According to r2SCAN+rVV10, hexagonal Mg(10-11)/monoclinic La2SiO5(10-1) has a closest atomic contact across the interface of 2.04 angstrom and an interfacial dipole energy of 1.66 eV.
According to r2SCAN meta-GGA, the (10-11) hexagonal VPdS2 surface (P-6m2) (S termination above V) has a work function Φ of 4.74 eV.
At the r2SCAN+rVV10 level, amorphous aluminum phosphorus boron silicon oxide (Al0.61P0.17B0.14Si0.08O1.71) (remark: a learned potential made the glass) shows a density d of 2.87 g cm⁻³.
According to r2SCAN meta-GGA, the (100) surface of FePtSb4 (P21/c) has a γ_surf of 0.71 J/m2.
At the HSE06 hybrid DFT level, tetragonal CdGaZn2Li (I-4m2) (remark: doubtful: it relaxed to a cell whose proportions differ from the given one's by over 8%) shows an atomic volume of 20.0 Å³/atom.
According to r2SCAN meta-GGA, tetragonal InPd4Mn3 (I4/mmm) (remark: not the ground state) has a magnetization M of 1.71 μB per atom.
According to r2SCAN meta-GGA, HfRh5As (P4/mmm) has a NN Rh–As separation of 2.46 angstrom, a NN Hf–Rh separation of 2.78 angstrom and a distance between nearest rhodium atoms of 2.78 angstrom.
At the PET-OMat-S (machine-learned potential) level, tetragonal NiMnYGe2 (I-4m2) shows a wavenumber of the lowest-lying optical phonon at the Brillouin zone centre (negative if imaginary) of 99.37 1/cm.
At the PBE0 level, cubic SnTiSrBaO6 (F-43m) shows a computed energy band gap of 5.56 eV.
According to r2SCAN meta-GGA, orthorhombic AlCu2YSr2O7 (Ima2) (at 300 K) has a lattice heat conductivity of 2.9 W/(m·K), a kL (no isotope scattering) of 2.9 W/(m·K), a lattice thermal conductivity including grain-boundary scattering (100 nm grains) of 2.5 W/(m·K), a lattice thermal diffusivity of 1.1 mm²/s, a constant-volume heat capacity of 2.61 MJ/(m³ K) and a Cv-weighted anharmonic phonon linewidth as % of frequency of 3.2.
According to HSE06 hybrid DFT, MnCo2Sn (Fm-3m) (-3% uniaxial strain along [110]) has a computed energy band gap of 0.00 eV.
At the r2SCAN meta-GGA level, monoclinic Ga2SeS2 (Cc) shows a mean Bader effective charge QB of Ga of 1.24 e, a mean Bader effective charge QB of Se of -0.72 e and a mean Bader effective charge QB of S of -0.88 e.
At the r2SCAN + spin-orbit coupling level, electrons in the conduction band of cubic ordered Ga0.875Al0.125P (F-43m) shows a peak τ-scaled power factor σS²/τ at 600 K under the constraint abs(S) ≥ 100 μV K⁻¹ of 53 ×10¹⁰ W/(m K² s).
At the r2SCAN meta-GGA level, monoclinic Zn3Au4Sc2 (C2/m) shows a density of states at the Fermi level of 0.45 per eV per atom.
At the r2SCAN meta-GGA level, rhombohedral Al2ZnCuSc4 (R-3m) shows a second-order elastic constant C11 of 172 GPa, a second-order elastic constant C12 of 49.9 GPa, a second-order elastic constant C13 of 31.3 GPa, a second-order elastic constant C33 of 191 GPa, a second-order elastic constant C44 of 43.7 GPa and a second-order elastic constant C14 of -24.4 GPa.
At the r2SCAN+rVV10 level, the Cu(111)–scheelite-type HfGeO4(001) interface (remark: this method failed a lab check: a work of adhesion's change between two substrates) shows an interfacial cleavage energy of 0.73 J/m2, a W_adh (upper limit 2 × metal surface energy) of 0.73 J/m2 and an equilibrium wetting angle θeq of 127 °.
According to HISS, the (010) monoclinic TiVLiSe4 surface (Cm) (3.5 Å film) has a highest spin moment of any atom of 1.662 μB.
At the r2SCAN meta-GGA level, cubic Lu2CaO4 (Fd-3m) (at 300 K) shows a lattice heat conductivity of 15 W/(m·K), a kL (no isotope scattering) of 15 W/(m·K), a lattice thermal conductivity including grain-boundary scattering (100 nm grains) of 6.3 W/(m·K), a lattice thermal diffusivity of 6.5 mm²/s, a constant-volume heat capacity of 2.27 MJ/(m³ K) and a Cv-weighted anharmonic phonon linewidth as % of frequency of 1.7.
At the r2SCAN meta-GGA level, triclinic NaPrSe2O8 (P-1) shows a phonon free energy Fph(50 K) of 69 meV atom⁻¹, a phonon free energy Fph(100 K) of 67 meV atom⁻¹, a phonon free energy Fph(200 K) of 55 meV atom⁻¹, a phonon free energy Fph(298 K) of 35 meV atom⁻¹, a phonon free energy Fph(600 K) of -60 meV atom⁻¹ and a phonon free energy Fph(1000 K) of -241 meV atom⁻¹.
At the r2SCAN meta-GGA level, tetragonal PtNi3 (P4/mmm) shows a reflectance at 450 nm of 67 %, a reflectance at 550 nm of 68 %, a reflectance at 633 nm of 72 % and a reflectance at 650 nm of 73 %.
According to r2SCAN meta-GGA, monoclinic Ag5CsF8 (C2/m) has an Ag 4d partial density of states at the Fermi level per eV per Ag atom of 0.40 and a F 2p partial density of states at the Fermi level per eV per F atom of 0.13.
According to r2SCAN meta-GGA, rhombohedral In6TeO12 (R-3) has a pressure coefficient dω/dp of the highest optical phonon of 5.5 cm-1/GPa, a γi of the highest-frequency mode of 1.30, a smallest Gruneisen parameter of phonon modes at 50 cm-1 and above of 0.89 and a modulus of volume elasticity of 171 GPa.
According to r2SCAN+rVV10, monoclinic ErSm2Rb3Te6 (C2/m) has an electron DOS mass mde of 1.3 m_0, an effective density of states in the conduction band at room temperature of 3.9e+19 cm^-3, an energy offset of the second conduction band from the first of 0.21 eV, a hole effective mass mp* of 0.53 m_0, a mdh* of 1.0 m_0 and a 300 K effective density of valence-band states NV of 2.7e+19 cm^-3.
According to r2SCAN meta-GGA, the (110) tetragonal Rh5FeSc2B2 surface (P4/mbm) (a half-occupied layer of Fe termination above ScRh2) has a local moment on the iron atoms nearest the surface of 3.43 μB and a local moment on the rhodium atoms nearest the surface of 0.18 μB.
According to r2SCAN+rVV10, triclinic C22H42Si2 (P-1) has a second-order elastic constant C44 of 10.6 GPa, a second-order elastic constant C55 of 9.4 GPa, a second-order elastic constant C66 of 5.8 GPa, a second-order elastic constant C14 of -4.8 GPa, a second-order elastic constant C15 of -3.0 GPa and a second-order elastic constant C16 of 2.0 GPa.
At the r2SCAN meta-GGA level, amorphous Ti2Y2O7 on Ge7Sn (remark: a learned potential made the glass; this method failed its lab check) shows a dielectric film density of 4.333 g cm⁻³ and an optical permittivity of the dielectric of 4.188.
According to r2SCAN with HSE06 band edges, a H interstitial in rhombohedral PdZnSr3O6 (R-3c) has a ZPL for capture of a valence-band hole (initial charge state 0) of 2.47 eV, an E_rel (h⁺ capture at q = 0) of 1.10 eV, a mean phonon energy of the q → q + 1 hole-capture transition with q = 0 of 53 meV, a lower bound on the electron–phonon coupling strength (Huang–Rhys S) for hole capture at defect charge 0 of 20.6, a classical hole capture barrier from the configuration coordinate diagram (initial charge 0) of 0.43 eV and an emission maximum assuming radiative hole capture by a center of charge 0 of 1.37 eV.
According to r2SCAN meta-GGA, monoclinic In2Y7Se3 (C2/m) (+1.5% biaxial strain in the (001) plane) has a ΔE vs. the undeformed cell of 3.284 meV atom⁻¹ and a mean biaxial stress (tension positive) of 1.279 GPa.
According to r2SCAN meta-GGA, monoclinic WCa2Na2O6 (C2/m) has a computed energy band gap of 3.91 eV.
At the r2SCAN meta-GGA level, orthorhombic Ga4Ir5Ca2 (Fmmm) shows a second-order elastic constant C11 of 233 GPa, a second-order elastic constant C12 of 79.8 GPa, a second-order elastic constant C13 of 126 GPa, a second-order elastic constant C22 of 172 GPa, a second-order elastic constant C23 of 108 GPa and a second-order elastic constant C33 of 218 GPa.
According to r2SCAN meta-GGA, hexagonal BiInO2 (P63/mmc) (-3.6% biaxial strain in the (11-20) plane) has an a of 3.294 angstrom, a c lattice constant of 13.32 angstrom, a ρ_calc of 9.124 g cm⁻³, a nearest-neighbor distance averaged over all atoms of 2.184 angstrom, a minimum first-shell coordination distance d_min of In of 2.143 angstrom and a distance from indium to the furthest atom in its first coordination sphere of 2.213 angstrom.
According to r2SCAN+D4, trigonal Al2ScC2 (P-3m1) has a magnetization M of 0.00 μB per atom.